Simulation summary

crystal & symmetry & method & unit cell volume [Å³] & number of atoms in the cell \\
\hline
ScRbGeCl6 & P312 & mBEEF & 284.9 & 9 \\